According to r2SCAN meta-GGA, SnCe2S5 (#55) has a unit-cell volume of 355.2 Å³, a number of formula units Z of 2 and a volume per atom of 22.20 Å³. At the r2SCAN+U level, Mn4Sr4O11 (#38) shows a unit-cell volume (38 atoms) of 478.0 Å³. According to r2SCAN+D3, YCd4O(BO3)3 (Cm) has a unit-cell volume (36 atoms) of 424.4 Å³. At the r2SCAN+U level, Fe2YO6 (#162) shows a unit-cell volume of 102.2 Å³ and a number of formula units Z of 1.